Computed values

| compound | space group | case | functional | classification margin from one-shot GW [eV] | E_inv (G0W0, negative for inverted bands) [eV] |
|---|---|---|---|---|---|
| BaIn2Ge6As2 | #164 | start: HSE06 | G₀W₀@HSE06 with spin-orbit coupling | 0.01 | -0.01 |